DFT results

Within r²SCAN+rVV10, NdHf3S6 [C2/m] is found to have a density of 6.54 g/cm³, an energy above competing phases of 37 meV/atom and a states at Fermi level of 0.41 per eV per atom.
amorphous Ni65Hf16N10Co9 was studied in DFT (r2SCAN) (remark: a learned potential made the glass), where its density equals 10.318 g/cm³ and its formation energy equals -0.254 eV/atom.
Within DFT (r2SCAN), triclinic Si2Te3 (silicon telluride) [No. 1] is found to have a density of 5.094 g/cm³, a mean distance to the nearest neighbour of 2.576 Å, a lattice constant a of 5.703 Å, a lattice constant b of 6.905 Å, a lattice constant c of 8.120 Å and a mean distance from the Si site to its first shell of neighbours of 3.033 Å. In the lab, Si2Te3 (P-31c) shows a density of 4.39 g/cm³.
Within DFT (r2SCAN), tetragonal Ga5Sb4P [No. 82] is found to have a density of 5.36 g/cm³, an energy above competing phases of 22 meV/atom and a cohesive energy of 3.05 eV/atom.